Simulation summary

Task: estimate the CHGNet 0.3.0 (machine-learned potential) result for SrFe2TiO6 in P4/mmm.
Answer: unit-cell volume 112.1 Å³ and number of atoms in the cell 10

Q: What does r2SCAN+rVV10 give for C32H26N2O2S4 in P-1, no. 2?
A: The unit-cell volume (Z = 1) is 660.0 Å³.